First-principles data

1. CrRhPt2 (P4/mmm, #123): DFT-r2SCAN volume of the conventional unit cell 57.32 Å³, number of formula units Z 1
2. GaAlSb2 (C2/m): DFT-PBEsol volume of the conventional unit cell 467.6 Å³, number of atoms in the cell 16, volume per atom 29.23 Å³
3. Nb2Ag (P4/nmm): DFT-r2SCAN volume of the conventional unit cell (6 atoms) 106.7 Å³
4. Sc2GaAlSe6 (R3, #146): DFT-PBEsol volume of the conventional unit cell (hexagonal axes) 681.5 Å³, number of formula units Z 3
5. Si7Ge (R3): DFT-PBE volume of the conventional unit cell (hexagonal axes) 448.2 Å³, number of formula units Z 3
6. Mg2SiGeO6 (Cm, #8): rigid-ion Morse (force field) volume of the conventional unit cell 213.2 Å³, number of formula units Z 2
7. theta-CuGa2 (P4/mmm, #123): DFT-r2SCAN volume of the conventional unit cell (Z = 1) 45.88 Å³, volume per atom 15.29 Å³
8. NbCrSi (P-62m, #189): WC volume of the conventional unit cell 124.3 Å³, number of formula units Z 3